Simulation summary

At the SevenNet-0 (machine-learned potential) level, MgLaPd2Al (P4/nmm) shows a conventional cell volume of 206.9 Å³ and a number of formula units Z of 2.

At the r²SCAN level, Fe4Ni2Pt (I41/amd) shows a volume of the conventional unit cell (56 atoms) of 679.3 Å³.

According to r2SCAN+rVV10, Zn2CrS4 (Cm) has a unit-cell volume of 2891 Å³ and a number of formula units Z of 22.

According to GGA-PBEsol, Li2MnSiO4 (Fmm2) has a unit cell volume of 331.3 Å³, a number of atoms in the cell of 32 and a volume per atom of 10.35 Å³.